{"compound": "high-temperature clinoenstatite (MgSiO3)", "space_group": "C2/c", "system": "P on Si's site", "method": "r2SCAN with HSE06 band edges", "transition level (+/-) above E_v [eV]": 5.02, "transition level (+/-) below E_c [eV]": 1.56}
{"compound": "m-hafnium oxide", "system": "complex of a substitutional tin impurity at the hafnium site and a substitutional tantalum impurity at the hafnium site", "method": "PBE0", "remark": "some electrons of Sn_Hf–Ta_Hf(-2) may be the host's own; some electrons of Sn_Hf–Ta_Hf(-3) may be the host's own", "triple acceptor level (2-/3-) above E_v [eV]": 5.96}
{"compound": "Cd₂SnGeP₄", "space_group": "I-4, No. 82", "system": "substitutional aluminum impurity at the tin site", "method": "HSE06 hybrid DFT", "remark": "further charges may be stable", "transition level (+/-) above E_v [eV]": 0.03, "transition level (+/-) below E_c [eV]": 1.37}
{"compound": "CuMg2GaS4", "space_group": "I-42m", "system": "Li on Mg's site", "method": "r2SCAN with HSE06 band edges", "remark": "further charges may be stable", "acceptor level (0/-) above E_v [eV]": 0.73, "acceptor level (0/-) below E_c [eV]": 2.23}
{"compound": "3C-SiC", "space_group": "F-43m", "system": "Ca on Si's site", "method": "DD-RSH-CAM", "double acceptor level (-/2-) above E_v [eV]": 2.00, "double acceptor level (-/2-) below E_c [eV]": 0.46}
{"compound": "ilmenite-type LiNbO3", "space_group": "R-3", "system": "interstitial H", "method": "r2SCAN with HSE06 band edges", "remark": "further charges may be stable", "transition level (+/-) above E_v [eV]": 4.07, "transition level (+/-) below E_c [eV]": 1.42}
{"compound": "titanium orthosilicate", "space_group": "F-43m, No. 216", "system": "substitutional terbium impurity at the titanium site", "method": "HSE06 hybrid DFT", "remark": "further charges may be stable; 4f levels left out", "acceptor level (0/-) above E_v [eV]": 1.19, "acceptor level (0/-) below E_c [eV]": 4.67}
{"compound": "amorphous GeO2", "system": "Si on Ge's site, mean over sites", "method": "HSE06 hybrid DFT", "remark": "this method failed its lab check; a learned potential made the glass; only 3 of 6 sites gave a value; often metastable; the carrier often lies away from the defect", "acceptor level (0/-) above E_v [eV]": 5.42, "acceptor level (0/-) below E_c [eV]": -0.26}
{"compound": "CaGa2O4", "space_group": "P21/c", "system": "Cr on Ga's site", "method": "HSE06 hybrid DFT", "acceptor level (0/-) above E_v [eV]": 4.57, "acceptor level (0/-) below E_c [eV]": 0.32}
{"compound": "calcium iridium phosphide CaIr₂P₂", "space_group": "P3₂21, No. 154", "system": "interstitial hydrogen atom", "method": "HSE06 hybrid DFT", "donor level (+/0) above E_v [eV]": 0.72, "donor level (+/0) below E_c [eV]": 0.00}
{"compound": "InAsSe3", "space_group": "C2/m", "system": "As on In's site", "method": "DD-RSH-CAM", "remark": "further charges may be stable", "donor level (+/0) above E_v [eV]": 0.09, "donor level (+/0) below E_c [eV]": 1.11}
{"compound": "Sr₆SeS₅", "space_group": "C2/m, No. 12", "system": "substitutional chlorine impurity at the sulfur site, site 4g at 0 0.33 0", "method": "r2SCAN+rVV10 with HSE06 band edges", "donor level (+/0) above E_v [eV]": 3.30, "donor level (+/0) below E_c [eV]": 0.05}
{"compound": "silicon-I", "system": "complex of zinc at a substitutional site and an interstitial oxygen atom", "method": "r2SCAN meta-GGA", "acceptor level (0/-) above E_v [eV]": 0.59, "double acceptor level (-/2-) above E_v [eV]": 0.72}
{"compound": "nickel scandium oxide Ni₂Sc₂O₇", "space_group": "Fd-3m, No. 227", "system": "missing scandium atom", "method": "HSE06 hybrid DFT", "remark": "further charges may be stable", "triple donor level (3+/2+) above E_v [eV]": 0.47, "triple donor level (3+/2+) below E_c [eV]": 1.53, "transition level (2+/0) above E_v [eV]": 0.48, "transition level (2+/0) below E_c [eV]": 1.52, "transition level (0/2-) above E_v [eV]": 0.84, "transition level (0/2-) below E_c [eV]": 1.16}
{"compound": "a-O₆₂.₅Al₂₅Hf₁₂.₅", "system": "interstitial silver atom, mean over sites", "method": "HSE06 hybrid DFT", "remark": "this method failed its lab check; a learned potential made the glass", "triple donor level (3+/2+) above E_v [eV]": 0.49, "triple donor level (3+/2+) below E_c [eV]": 5.24, "double donor level (2+/+) above E_v [eV]": 0.94, "double donor level (2+/+) below E_c [eV]": 4.79, "donor level (+/0) above E_v [eV]": 4.79, "donor level (+/0) below E_c [eV]": 0.94}
{"compound": "rubidium yttrium oxide RbYO₂", "space_group": "R-3m, No. 166", "system": "rubidium-on-yttrium antisite defect", "method": "HSE06 hybrid DFT", "remark": "further charges may be stable", "double acceptor level (-/2-) above E_v [eV]": 1.23, "double acceptor level (-/2-) below E_c [eV]": 3.93}
{"compound": "dysprosium iodate", "space_group": "P2₁/c, No. 14", "system": "substitutional fluorine impurity at the oxygen site, site 4e at 0.37 0.66 0.05", "method": "DD-RSH-CAM", "remark": "4f levels left out", "donor level (+/0) above E_v [eV]": 3.34, "donor level (+/0) below E_c [eV]": 2.98, "acceptor level (0/-) above E_v [eV]": 3.98, "acceptor level (0/-) below E_c [eV]": 2.34}
{"compound": "ordered Mg₀.₂Cd₀.₈Te", "space_group": "R3m, No. 160", "system": "substitutional nitrogen impurity at the tellurium site, site 3a at 0 0 0.35", "method": "r2SCAN+rVV10 with HSE06 band edges", "acceptor level (0/-) above E_v [eV]": 0.09, "acceptor level (0/-) below E_c [eV]": 1.69}
{"compound": "Ba5Ta4O15", "space_group": "P-3m1", "system": "Mo on Ta's site, site 2c at 0 0 0.31", "method": "HSE06 hybrid DFT", "donor level (+/0) above E_v [eV]": 3.39, "donor level (+/0) below E_c [eV]": 1.14, "acceptor level (0/-) above E_v [eV]": 4.22, "acceptor level (0/-) below E_c [eV]": 0.31}
{"compound": "Ba₇Zr(BO₃)₆", "space_group": "R-3, No. 148", "system": "substitutional nitrogen impurity at the oxygen site, site 18f at 0.04 0.15 0.38", "method": "HSE06 hybrid DFT", "donor level (+/0) above E_v [eV]": 0.83, "donor level (+/0) below E_c [eV]": 4.91, "acceptor level (0/-) above E_v [eV]": 2.08, "acceptor level (0/-) below E_c [eV]": 3.66}
{"compound": "ScInS2", "space_group": "R-3m", "system": "interstitial Sc", "method": "r2SCAN with HSE06 band edges", "remark": "further charges may be stable", "transition level (3+/+) above E_v [eV]": 0.29, "transition level (3+/+) below E_c [eV]": 0.54}
{"compound": "alpha-quartz silica", "system": "interstitial gold atom", "method": "r2SCAN with HSE06 band edges", "remark": "further charges may be stable", "double donor level (2+/+) above E_v [eV]": 0.79, "double donor level (2+/+) below E_c [eV]": 6.98, "transition level (+/-) above E_v [eV]": 4.93, "transition level (+/-) below E_c [eV]": 2.85}
{"compound": "rock-salt CdS", "space_group": "Fm-3m", "system": "F on S's site", "method": "DD-RSH-CAM", "donor level (+/0) above E_v [eV]": 1.57, "donor level (+/0) below E_c [eV]": 0.00, "measured": "CdS (P63mc): defect level below the conduction band = 35.1 meV (for F, donor, S site), defect level below the conduction band = 0.0351 eV (for F, donor)"}
{"compound": "beryllium hypophosphite", "space_group": "P4₁2₁2, No. 92", "system": "substitutional aluminum impurity at the beryllium site", "method": "r2SCAN+rVV10 with HSE06 band edges", "donor level (+/0) above E_v [eV]": 5.63, "donor level (+/0) below E_c [eV]": 1.88, "acceptor level (0/-) above E_v [eV]": 5.78, "acceptor level (0/-) below E_c [eV]": 1.74}
{"compound": "monoclinic ZrO2", "space_group": "P21/c", "system": "interstitial H next to interstitial O", "method": "PBE0", "transition level (-/3-) above E_v [eV]": 4.98}
{"compound": "Ag2VO2(AsO4)", "space_group": "P-1", "system": "Ni on V's site", "method": "r2SCAN with HSE06 band edges", "triple acceptor level (2-/3-) above E_v [eV]": 2.09, "triple acceptor level (2-/3-) below E_c [eV]": 0.82}
{"compound": "TiSi₂O₆", "space_group": "C2/c, No. 15", "system": "substitutional aluminum impurity at the titanium site", "method": "r2SCAN with HSE06 band edges", "donor level (+/0) above E_v [eV]": 0.45, "donor level (+/0) below E_c [eV]": 4.77, "acceptor level (0/-) above E_v [eV]": 1.42, "acceptor level (0/-) below E_c [eV]": 3.80}
{"compound": "orthorhombic magnesium tin nitride", "system": "tin-on-nitrogen antisite defect, site 4a at 0.09 0.13 0.38", "method": "HSE06 hybrid DFT", "remark": "further charges may be stable", "donor level (+/0) above E_v [eV]": 1.68, "donor level (+/0) below E_c [eV]": 0.59}
{"compound": "Zr₃O₃N₂", "space_group": "Cm, No. 8", "system": "interstitial hydrogen atom", "method": "HSE06 hybrid DFT", "transition level (+/-) above E_v [eV]": 2.95, "transition level (+/-) below E_c [eV]": 0.93}
{"compound": "chalcopyrite copper gallium sulfide", "system": "interstitial hydrogen atom", "method": "r2SCAN with HSE06 band edges", "remark": "further charges may be stable", "transition level (+/-) above E_v [eV]": 1.27, "transition level (+/-) below E_c [eV]": 0.88}
{"compound": "rhombohedral barium titanate", "system": "substitutional niobium impurity at the titanium site", "method": "HSE06 hybrid DFT", "remark": "further charges may be stable", "donor level (+/0) above E_v [eV]": 3.40, "donor level (+/0) below E_c [eV]": 0.80}
{"compound": "NaCl-type barium sulfide", "system": "missing barium atom", "method": "r2SCAN+rVV10 with HSE06 band edges", "remark": "further charges may be stable", "transition level (4+/2+) above E_v [eV]": 0.15, "transition level (4+/2+) below E_c [eV]": 2.97, "transition level (2+/-) above E_v [eV]": 0.81, "transition level (2+/-) below E_c [eV]": 2.31, "double acceptor level (-/2-) above E_v [eV]": 1.02, "double acceptor level (-/2-) below E_c [eV]": 2.09}